## rhombohedral Ga5N2PAs2 (space group R3m, no. 160)
DFT-r2SCAN results
volume of the unit cell (hexagonal axes, 30 atoms): 524.2 Å³

## tetragonal SnGeSeTe (space group P4mm, no. 99)
SOGGA11 results
unit-cell volume (4 atoms): 103.3 Å³

## LiB22N22 (space group P-1)
r2SCAN+rVV10 results
unit cell volume (45 atoms): 394.2 Å³

## hexagonal Zr6RhBi2 (space group P-62m, no. 189)
DFT-r2SCAN results
volume of the unit cell: 203.0 Å³
number of atoms in the cell: 9
volume per atom: 22.55 Å³

## tetragonal BaAg2Sn2 (space group I4/mmm, no. 139)
DFT-r2SCAN results
unit cell volume (Z = 2): 270.8 Å³

## monoclinic Ga3InO6 (space group Cm, no. 8)
MACE-MPA-0+D3(BJ) (machine-learned potential) results
unit cell volume: 232.7 Å³
number of formula units Z: 2

## cubic Ni2Zn3Ge (space group Fd-3m, no. 227)
DFT-r2SCAN results
cell volume: 1244 Å³
number of formula units Z: 16

## trigonal Ga2SbS2 (space group P3, no. 143)
r2SCAN+D4 results
cell volume (Z = 12): 1545 Å³

## triclinic Rb5Na7Lu4F24 (space group P1, no. 1)
DFT-r2SCAN results
unit cell volume (40 atoms): 636.0 Å³

## trigonal cesium nitrate
DFT-r2SCAN results
unit cell volume: 790.2 Å³
number of atoms in the cell: 45
volume per atom: 17.56 Å³

## tetragonal potassium borohydride (space group P-4m2, no. 115)
DFT-r2SCAN results
unit cell volume (6 atoms): 71.70 Å³

## alpha-PbO2-type tin dioxide (space group Pbcn, no. 60)
rigid-ion Morse (force field) results
cell volume (Z = 4): 142.2 Å³

## Hf3N4 (space group P2/c)
DFT-r2SCAN results
unit cell volume: 184.4 Å³
number of atoms in the cell: 14

## orthorhombic YAu5Al2 (space group Immm, no. 71)
DFT-r2SCAN results
conventional cell volume: 305.6 Å³
number of atoms in the cell: 16

## orthorhombic Zr5Ga2Sn2 (space group Cmce, no. 64)
DFT-r2SCAN results
unit cell volume (36 atoms): 782.6 Å³

## rhombohedral PbHgSeTe (space group R3m, no. 160)
DFT-PBEsol results
unit-cell volume (hexagonal axes, Z = 3): 332.0 Å³
volume per atom: 27.67 Å³

## tetragonal BaPd2P2 (space group I4/mmm, no. 139)
r2SCAN+rVV10 results
conventional cell volume: 187.3 Å³
number of atoms in the cell: 10

## orthorhombic Bi2HgNpO8 (space group Cmmm, no. 65)
DFT-r2SCAN results
unit-cell volume: 366.7 Å³
number of atoms in the cell: 24

## PbIn2Br4 (space group C2/m)
r2SCAN+rVV10 results
volume of the unit cell (Z = 2): 459.1 Å³

## orthorhombic Ag2CuSn (space group Amm2, no. 38)
SG4 results
unit cell volume: 139.8 Å³
number of atoms in the cell: 8

## trigonal W2Ge (space group P-31m, no. 162)
PET-OMAD-S (machine-learned potential) results
remark: doubtful: it relaxed to a cell whose proportions differ from the given one's by over 8%
volume of the conventional unit cell: 163.5 Å³
number of formula units Z: 3

## BaSrHf2Pt4Bi4 (space group R3m)
PET-MAD-S 1.6 (machine-learned potential) results
conventional cell volume (hexagonal axes): 971.0 Å³
number of formula units Z: 3

## cubic Laves phase HoIr2
MS2 results
unit-cell volume (Z = 8): 414.5 Å³
volume per atom: 17.27 Å³

## Ti3Ge2 (space group P4/mbm)
DFT-r2SCAN results
unit-cell volume: 159.9 Å³
number of atoms in the cell: 10